{"compound": "SnSe", "space_group": "R-3m", "method": "r²SCAN+rVV10", "unit cell volume (hexagonal axes, Z = 6) [Å³]": 344.8}
{"compound": "K2(OH)Cl", "space_group": "P21/m", "method": "DFT (r2SCAN)", "unit cell volume [Å³]": 209.6, "number of formula units Z": 2, "volume per atom [Å³]": 20.96}
{"compound": "CoPd3", "space_group": "P4/mmm", "method": "EAM (force field)", "unit cell volume [Å³]": 56.66, "number of formula units Z": 1}
{"compound": "K2CuMnF6", "space_group": "I4/mmm", "method": "r²SCAN+U", "unit cell volume (Z = 2) [Å³]": 277.8}
{"compound": "Y4SnAsS2", "space_group": "P2/m", "method": "PET-OMAD-S (machine-learned potential)", "unit cell volume [Å³]": 186.3, "number of formula units Z": 1}
{"compound": "SrSn4", "space_group": "R-3m", "method": "DFT (r2SCAN)", "unit cell volume (hexagonal axes, 30 atoms) [Å³]": 1033}
{"compound": "Ba4Dy2Cu6NiO15", "space_group": "Cmmm", "method": "DFT (r2SCAN)", "unit cell volume (Z = 2) [Å³]": 746.5}
{"compound": "AcIr4B4", "space_group": "P42/n", "method": "DFT (r2SCAN)", "unit cell volume [Å³]": 241.7, "number of atoms in the cell": 18, "volume per atom [Å³]": 13.43}
{"compound": "TlGaO3", "space_group": "Pnma", "method": "DFT (r2SCAN)", "unit cell volume [Å³]": 221.6, "number of atoms in the cell": 20, "volume per atom [Å³]": 11.08}
{"compound": "GeSn3O8", "space_group": "R3m", "method": "AM05", "unit cell volume (hexagonal axes) [Å³]": 982.0, "number of formula units Z": 3}
{"compound": "La4Pt2Si5Ge", "space_group": "Fmm2", "method": "DFT (r2SCAN)", "unit cell volume [Å³]": 1067, "number of formula units Z": 4}
{"compound": "TaCoNi2", "space_group": "P4/mmm", "method": "EAM (force field)", "unit cell volume [Å³]": 48.08, "number of atoms in the cell": 4, "volume per atom [Å³]": 12.02}
{"compound": "Sc2Al3AgSe8", "space_group": "Imm2", "method": "DFT (r2SCAN)", "unit cell volume [Å³]": 651.9, "number of atoms in the cell": 28, "volume per atom [Å³]": 23.28}
{"compound": "In2Sb2SeTe5", "space_group": "Cm", "method": "PET-OMAD-S (machine-learned potential)", "unit cell volume [Å³]": 592.3, "number of formula units Z": 2, "volume per atom [Å³]": 29.62}
{"compound": "Ti2PdSi2", "space_group": "P4/mbm", "method": "MS-B86bl", "unit cell volume (10 atoms) [Å³]": 147.9}
{"compound": "antiperovskite Ca3PbO", "method": "DFT (r2SCAN)", "unit cell volume (Z = 1) [Å³]": 113.8}
{"compound": "tI16-B2CO", "method": "DFT (r2SCAN)", "unit cell volume (Z = 4) [Å³]": 102.7}
{"compound": "LaYTaNbO8", "space_group": "C2", "method": "DFT (PBEsol)", "unit cell volume (24 atoms) [Å³]": 307.1, "volume per atom [Å³]": 12.80}
{"compound": "ordered Mg1.5Cd1.5La4Ge", "space_group": "I4/mmm", "method": "PET-OMAD-S (machine-learned potential)", "unit cell volume (32 atoms) [Å³]": 899.9}
{"compound": "Ga4SnSb2Se", "space_group": "I-4", "method": "hybrid DFT (HSE06)", "unit cell volume (16 atoms) [Å³]": 449.0}
{"compound": "Hf2RuPtAs2", "space_group": "P-4m2", "method": "DFT (PBE)", "unit cell volume (6 atoms) [Å³]": 115.9}
{"compound": "Ba2MoN2", "space_group": "R-3", "method": "DFT (r2SCAN)", "unit cell volume (hexagonal axes) [Å³]": 2724, "number of atoms in the cell": 90}
{"compound": "CuNiAgIn2", "space_group": "Cm", "method": "DFT (PBEsol)", "unit cell volume (10 atoms) [Å³]": 170.9}
{"compound": "Sc2Ni2Se7", "space_group": "Fd-3m", "method": "DFT (PBEsol)", "unit cell volume [Å³]": 1746, "number of atoms in the cell": 88}
{"compound": "GaB2NP2", "space_group": "P3m1", "method": "DFT (PBEsol)", "unit cell volume (Z = 1) [Å³]": 70.09}
{"compound": "M-carbon (C)", "method": "PET-OMat-S (machine-learned potential)", "unit cell volume [Å³]": 95.94, "number of atoms in the cell": 16}
{"compound": "CeZrRe3Ru", "space_group": "P-3m1", "method": "DFT (PBE)", "unit cell volume [Å³]": 217.2, "number of formula units Z": 2, "volume per atom [Å³]": 18.10}
{"compound": "HfSiO4", "space_group": "P63mc", "method": "DFT (PBEsol)", "unit cell volume (Z = 2) [Å³]": 276.3}
{"compound": "ZrPtPd4", "space_group": "F-43m", "method": "EAM (force field)", "unit cell volume [Å³]": 396.9, "number of atoms in the cell": 24}
{"compound": "Pb3Ta2O8", "space_group": "R-3m", "method": "hybrid DFT (HSE06)", "unit cell volume (hexagonal axes, Z = 3) [Å³]": 639.1}
{"compound": "LiTiSi2O6 clinopyroxene", "space_group": "C2/c", "method": "r²SCAN+U", "unit cell volume [Å³]": 428.4, "number of atoms in the cell": 40, "volume per atom [Å³]": 10.71}
{"compound": "AlVO4", "space_group": "P3121", "method": "DFT (r2SCAN)", "unit cell volume [Å³]": 278.5, "number of formula units Z": 3}